First-principles data

## NiCoGe4 (Fmmm, no. 69), Al replacing Ge, 1/16 substitution
HSE06 results
near-Fermi-level density of states (DOS, window half-width ≈ 0.4 eV): 0.261 states/eV per atom

## AlW2ZrC2 (P6_3/mmc, no. 194), lattice fixed to that of ZrTa2AlC2
BEEF-vdW results
near-Fermi-level density of states (DOS, window half-width ≈ 0.4 eV): 0.521 states/eV per atom

## BiSn5Mg6 (C2/m, no. 12), Zn replacing Sn (site 3 of 3), 1/10 substitution
PBEsol results
near-Fermi-level density of states (DOS, window half-width ≈ 0.4 eV): 0.395 states/eV per atom

## NiCo2Fe3Mn6 (Cm, no. 8), under biaxial strain of +1.5% in the (001) plane, other dimensions fixed
r2SCAN+rVV10 results
near-Fermi-level density of states (DOS, window half-width ≈ 0.4 eV): 1.320 states/eV per atom

## LaZr2Ga2 (Fmmm)
r2SCAN results
near-Fermi-level density of states (DOS, window half-width ≈ 0.4 eV): 1.078 states/eV per atom
maximum phonon frequency at Γ (simulation cell): 218.5 cm-1

## Pd10Au2SeS (I4/mmm), +2% uniaxial strain along [001]
mTASK results
near-Fermi-level density of states (DOS, window half-width ≈ 0.4 eV): 0.568 states/eV per atom

## Hf2Cr2C3 (R3m, no. 160), neutral vacant C site (next to 3 Cr), 28 atoms/cell
PBEsol results
remark: doubtful
near-Fermi-level density of states (DOS, window half-width ≈ 0.4 eV): 0.539 states/eV per atom
net spin magnetization integrated over the cell: 0.000 Bohr magnetons
maximum local spin moment: 0.000 Bohr magnetons

## sudovikovite (PtSe2), Sb replacing Pt, 1/9 substitution
rev-vdW-DF2 results
near-Fermi-level density of states (DOS, window half-width ≈ 0.4 eV): 0.312 states/eV per atom

## PdPt5Cu2 (I4/mmm)
HSE06 results
near-Fermi-level density of states (DOS, window half-width ≈ 0.4 eV): 0.825 states/eV per atom
maximum phonon frequency at Γ (simulation cell): 224.8 cm-1
ΔH_mix relative to Pt3Cu (P4/mmm) and Pd3Cu (P4/mmm): -12.58 meV per atom

## WGe5C6 (C222, no. 21), P = 6 GPa
AM05 results
near-Fermi-level density of states (DOS, window half-width ≈ 0.4 eV): 0.326 states/eV per atom

## Y3PtAg2 (P4/mmm)
WC results
near-Fermi-level density of states (DOS, window half-width ≈ 0.4 eV): 0.735 states/eV per atom

## CdLa3O4 (Pm-3m, no. 221)
LDA (VWN) results
near-Fermi-level density of states (DOS, window half-width ≈ 0.4 eV): 0.372 states/eV per atom

## Fe2HfSr3O9 (P4/mmm, no. 123)
r2SCAN results
near-Fermi-level density of states (DOS, window half-width ≈ 0.4 eV): 0.114 states/eV per atom
spin polarization near the Fermi level: 42.01 %
maximum local spin moment: 3.439 Bohr magnetons

## LaAgSb2 (P4/nmm), neutral B interstitial, 32-atom cell
r2SCAN results
remark: doubtful
near-Fermi-level density of states (DOS, window half-width ≈ 0.4 eV): 0.188 states/eV per atom

## Bi3Au4Ca4As (Imm2, no. 44)
vdW-DF3-opt2 results
near-Fermi-level density of states (DOS, window half-width ≈ 0.4 eV): 0.224 states/eV per atom

## Cu2Zr2P3 (P-1, no. 2), Sb replacing P (next to 4 Cu and 3 Zr), 1/12 substitution
r2SCAN results
near-Fermi-level density of states (DOS, window half-width ≈ 0.4 eV): 0.349 states/eV per atom

## ordered TiW0.5Mo0.5Se4 (Imm2, no. 44), As replacing Se (site 3 of 4), 1/16 substitution
optB88-vdW results
near-Fermi-level density of states (DOS, window half-width ≈ 0.4 eV): 0.298 states/eV per atom

## Al3ZnY2 (P6_3/mmc, no. 194)
r2SCAN results
near-Fermi-level density of states (DOS, window half-width ≈ 0.4 eV): 0.582 states/eV per atom

## ordered Nb2In0.5Ga0.5B (P-6m2, no. 187), neutral vacant B site, 32 atoms/cell
rev-vdW-DF2 results
near-Fermi-level density of states (DOS, window half-width ≈ 0.4 eV): 0.497 states/eV per atom

## GaPtSr (P6_3/mmc, no. 194), Cd replacing Ga, 1/8 substitution
r2SCAN+SOC results
near-Fermi-level density of states (DOS, window half-width ≈ 0.4 eV): 0.527 states/eV per atom

## RuV2 (I4/mmm, no. 139), Os replacing Ru, 1/9 substitution
r2SCAN results
near-Fermi-level density of states (DOS, window half-width ≈ 0.4 eV): 0.742 states/eV per atom

## IrLa2Ca2 (P2/m, no. 10), Ag replacing Ir, 1/6 substitution
r2SCAN results
near-Fermi-level density of states (DOS, window half-width ≈ 0.4 eV): 1.019 states/eV per atom

## AlGa2Zr (I-4m2, no. 119), neutral Zr-on-Al antisite defect, 36 atoms/cell
r2SCAN+SOC results
near-Fermi-level density of states (DOS, window half-width ≈ 0.4 eV): 0.319 states/eV per atom

## In2Zr8C3N3 (P-3m1, no. 164), neutral vacant N site (site 2 of 2), 48 atoms/cell
PBEsol results
near-Fermi-level density of states (DOS, window half-width ≈ 0.4 eV): 0.331 states/eV per atom